| crystal | symmetry | case | functional | remark | longest distance from Mn to its first shell of neighbours [Å] | mean transverse strain [%] |
|---|---|---|---|---|---|---|
| Mn<sub>3</sub>Cu | Pmmn, #59 | ε_[001] = -1.5%, uniaxial | PBEsol | doubtful | 2.517 | 0.589 |